{"compound": "hexagonal BaCa2Ga2Al3", "space_group": "P63/mmc", "method": "DFT (r2SCAN)", "unscreened plasma frequency [eV]": 2.78, "Fermi-surface rms average of vF [×10⁵ m/s]": 4.78, "resistivity–mean free path product (ρλ) [×10⁻¹⁶ Ω m²]": 32.3, "lowest Drude plasma frequency [eV]": 2.14, "maximum plasma frequency [eV]": 3.06, "resistivity scaling figure of merit ρλ for the best axis [×10⁻¹⁶ Ω m²]": 29.1}
{"compound": "HfCu4Ag", "space_group": "F-43m", "system": "(311) surface", "method": "DFT (r2SCAN)", "surface energy σ [J/m2]": 1.9}
{"compound": "tetragonal Hf4MnRh3", "space_group": "P4/mmm", "method": "hybrid DFT (HSE06)", "V/N [Å^3/atom]": 17}
{"compound": "rhombohedral Rh3Al4", "space_group": "R-3m", "method": "DFT (r2SCAN)", "ρλ along the worst axis [×10⁻¹⁶ Ω m²]": 18.4}
{"compound": "orthorhombic CuAlTeSe", "space_group": "I212121", "method": "DFT (r2SCAN)", "electronic contribution to the dielectric constant from r2SCAN": 7.78}
{"compound": "hexagonal HfTi3Al3", "space_group": "P63/m", "method": "DFT (r2SCAN)", "calculated VBM–CBM gap [eV]": 0.0}
{"compound": "monoclinic RhPt3Sn4", "space_group": "P2/m", "method": "DFT (r2SCAN)", "Rh 4d orbital occupancy per atom": 8.5, "occupied Rh 4d band center relative to the Fermi level [eV]": -2.55, "Pt 5d orbital occupancy per atom": 9.0, "occupied Pt 5d band center relative to the Fermi level [eV]": -3.78, "Sn 5s orbital occupancy per atom": 1.5, "occupied Sn 5s band center relative to the Fermi level [eV]": -7.71}
{"compound": "MgHgTe2", "space_group": "R3m", "system": "neutral Te vacancy, site 3a at 0 0 0.87, Te-rich", "method": "r2SCAN+rVV10", "formation energy before geometry optimization [eV]": 2.77, "change in net magnetic moment [μ_B]": 0.0}